Zr3IrCoNiAl3 (P-6)
functional: SevenNet-0 (machine-learned potential)
ΔHf: -0.72 eV/atom

YbPdCu4 (F-43m)
functional: r²SCAN
ΔHf: -0.30 eV/atom